DFT results

## amorphous Ta77N23
r2SCAN meta-GGA results
remark: a learned potential made the glass; some cells are partly ordered
lattice vibrational entropy at 300 K: 3.85 k_B per atom
zero-point energy (ZPE): 41.4 meV per atom

## a-SiB:H (62 at.% Si, 16 at.% B and 22 at.% H, density 1.981 g/cm³)
r2SCAN+rVV10 results
remark: a learned potential made the glass
lattice vibrational entropy at 300 K: 1.96 k_B per atom
zero-point energy (ZPE): 101 meV per atom

## a-Al–Hf–O–N (20.8 at.% Al, 20.8 at.% Hf, 29.2 at.% O and 29.2 at.% N)
r2SCAN+rVV10 results
remark: a learned potential made the glass
lattice vibrational entropy at 300 K: 2.06 k_B per atom
zero-point energy (ZPE): 79.3 meV per atom

## amorphous Hf35La25Y25Ti15 oxide
r2SCAN+rVV10 results
remark: a learned potential made the glass
lattice vibrational entropy at 300 K: 2.59 k_B per atom
zero-point energy (ZPE): 62.4 meV per atom

## amorphous Fe46B31Co13Ti10
r2SCAN meta-GGA results
remark: a learned potential made the glass
lattice vibrational entropy at 300 K: 2.71 k_B per atom
zero-point energy (ZPE): 56.7 meV per atom

## W3Zr2 metallic glass
r2SCAN meta-GGA results
remark: a learned potential made the glass
lattice vibrational entropy at 300 K: 4.63 k_B per atom
zero-point energy (ZPE): 25.3 meV per atom

## amorphous Hf46Al25Zr17Si12 oxide
r2SCAN+rVV10 results
remark: a learned potential made the glass
lattice vibrational entropy at 300 K: 2.13 k_B per atom
zero-point energy (ZPE): 77.3 meV per atom

## a-Hf–Ta–La–O (17.9 at.% Hf, 8.3 at.% Ta, 7 at.% La and 66.9 at.% O)
r2SCAN+rVV10 results
remark: a learned potential made the glass
lattice vibrational entropy at 300 K: 2.57 k_B per atom
zero-point energy (ZPE): 65.7 meV per atom

## a-GeSbSe (atomic ratio Ge:Sb:Se = 38:19:43)
r2SCAN+rVV10 results
remark: a learned potential made the glass
lattice vibrational entropy at 300 K: 4.96 k_B per atom
zero-point energy (ZPE): 25.3 meV per atom

## amorphous In78Zn22 oxide
r2SCAN+rVV10 results
remark: a learned potential made the glass
lattice vibrational entropy at 300 K: 2.74 k_B per atom
zero-point energy (ZPE): 58.9 meV per atom

## amorphous Co77B12P11
r2SCAN meta-GGA results
remark: a learned potential made the glass
lattice vibrational entropy at 300 K: 3.12 k_B per atom
zero-point energy (ZPE): 46.3 meV per atom

## a-SnGeSbTe (atomic ratio Sn:Ge:Sb:Te = 5:50:10:35)
r2SCAN+rVV10 results
remark: a learned potential made the glass
lattice vibrational entropy at 300 K: 5.22 k_B per atom
zero-point energy (ZPE): 23.1 meV per atom

## a-GeSe3
r2SCAN+rVV10 results
remark: a learned potential made the glass
lattice vibrational entropy at 300 K: 4.87 k_B per atom
zero-point energy (ZPE): 28.1 meV per atom

## amorphous Hf55Al25Si13Ti7 oxide
r2SCAN+rVV10 results
remark: a learned potential made the glass
lattice vibrational entropy at 300 K: 2.12 k_B per atom
zero-point energy (ZPE): 78.3 meV per atom

## amorphous Al70Mg24La6 oxide
r2SCAN+rVV10 results
remark: a learned potential made the glass
lattice vibrational entropy at 300 K: 1.74 k_B per atom
zero-point energy (ZPE): 85.0 meV per atom

## amorphous Sb57Te28Se15
r2SCAN+rVV10 results
remark: a learned potential made the glass
lattice vibrational entropy at 300 K: 5.86 k_B per atom
zero-point energy (ZPE): 18.2 meV per atom

## FeAlTa metallic glass (atomic ratio Fe:Al:Ta = 73:18:9)
r2SCAN meta-GGA results
remark: a learned potential made the glass; some cells are partly ordered
lattice vibrational entropy at 300 K: 3.54 k_B per atom
zero-point energy (ZPE): 38.3 meV per atom

## a-La–Al–Hf–O (23.1 at.% La, 12.2 at.% Al, 3.9 at.% Hf and 60.8 at.% O)
r2SCAN+rVV10 results
remark: a learned potential made the glass
lattice vibrational entropy at 300 K: 2.69 k_B per atom
zero-point energy (ZPE): 63.3 meV per atom

## amorphous Mo79W21
r2SCAN meta-GGA results
remark: a learned potential made the glass; some cells are partly ordered
lattice vibrational entropy at 300 K: 4.14 k_B per atom
zero-point energy (ZPE): 29.8 meV per atom

## amorphous Hf53Zr26Al13Ba8 oxynitride with 28% N
r2SCAN+rVV10 results
remark: a learned potential made the glass
lattice vibrational entropy at 300 K: 2.42 k_B per atom
zero-point energy (ZPE): 68.7 meV per atom

## a-GeSiTe (atomic ratio Ge:Si:Te = 18:12:70)
r2SCAN+rVV10 results
remark: a learned potential made the glass
lattice vibrational entropy at 300 K: 5.45 k_B per atom
zero-point energy (ZPE): 23.8 meV per atom

## a-AsSbS (atomic ratio As:Sb:S = 28:32:40)
r2SCAN+rVV10 results
remark: a learned potential made the glass
lattice vibrational entropy at 300 K: 4.58 k_B per atom
zero-point energy (ZPE): 30.3 meV per atom

## amorphous Zr52Al24Si19Hf5 oxynitride with 36% N
r2SCAN+rVV10 results
remark: a learned potential made the glass
lattice vibrational entropy at 300 K: 1.95 k_B per atom
zero-point energy (ZPE): 81.2 meV per atom

## a-Si–Al–O–N (33.7 at.% Si, 7.4 at.% Al, 19.4 at.% O and 39.4 at.% N)
r2SCAN+rVV10 results
remark: a learned potential made the glass
lattice vibrational entropy at 300 K: 1.31 k_B per atom
zero-point energy (ZPE): 107 meV per atom